Calculated properties

r2SCAN+rVV10 run on tetragonal La5GeTe4 (I4/m) finished: calculated bandgap energy = 0.00 eV
PBEsol run on monoclinic LaYIr2AlGa2 (Cm), 2 + 2 superlattice finished: calculated bandgap energy = 0.00 eV
GW (G0W0 from r2SCAN) run on tetragonal RbNaO (P4/nmm) finished: calculated bandgap energy = 4.56 eV
HSE06 run on BaFe3(PO4)3 (Imma) finished: calculated bandgap energy = 1.21 eV
PBEsol+DMFT run on tetragonal Cu2RhAl3 (P4/mmm) finished: calculated bandgap energy = 0.00 eV
HSE06 run on orthorhombic LiSrBS3 (Pnma) finished: calculated bandgap energy = 3.42 eV
PBEsol run on monoclinic Na6CrFeSi2C2O14 (Pm), +2.25% shear strain between [010] and [100] (remark: not the ground state) finished: calculated bandgap energy = 0.18 eV
HSE06 run on rhombohedral KLi6RhO6 (R-3m) finished: calculated bandgap energy = 1.31 eV
LDA run on hexagonal ScInS2 (P6_3/mmc), -1.5% biaxial strain in the (0001) plane finished: calculated bandgap energy = 0.42 eV
HSE06 run on monoclinic Fe(BF4)F (C2/c) finished: calculated bandgap energy = 4.72 eV
PBEsol run on orthorhombic Hg4ZnSe2Te3 (Imm2), +4.5% shear strain between [001] and [010] finished: calculated bandgap energy = 0.00 eV
HSE06 run on alpha-europium molybdate finished: calculated bandgap energy = 3.13 eV
PBEsol run on monoclinic Ag6AsPS8 (Pm), -1.6% uniaxial strain along [100] finished: calculated bandgap energy = 0.56 eV
r²SCAN run on tetragonal Li2RaGeS4 (I-42m) finished: calculated bandgap energy = 2.69 eV
HSE06 run on tetragonal Na2LiGaI4 (I4/mmm) finished: calculated bandgap energy = 2.67 eV
HSE06 run on BaCaAg2As2 (P-3m1) finished: calculated bandgap energy = 0.58 eV
r²SCAN run on trigonal Cs3ErV2O8 (P-3m1) finished: calculated bandgap energy = 0.00 eV
r²SCAN run on tetragonal Sc2Mg3 (P4/mmm) finished: calculated bandgap energy = 0.00 eV
r²SCAN run on trigonal ordered Hg0.5Zn0.5Te (P3m1) finished: calculated bandgap energy = 0.38 eV
DD-RSH-CAM run on tetragonal NaAg4Br5 (I4/mmm), +1.6% biaxial strain in the (001) plane, other dimensions held finished: calculated bandgap energy = 3.45 eV
DD-PBE0 run on monoclinic GaAl3P2Sb2 (Cm) finished: calculated bandgap energy = 0.96 eV
SCAN+rVV10 run on rhombohedral ordered In0.4Al0.6N (R-3m), +1% uniaxial strain along [11-20] finished: calculated bandgap energy = 2.72 eV
DD-r2SCANH run on monoclinic C12H12O4 (C2/m), at 3 GPa finished: calculated bandgap energy = 7.49 eV
HSE06 run on Hf0.857Mo0.143S2 (P-3m1), randomly substituted solid solution finished: calculated bandgap energy = 0.69 eV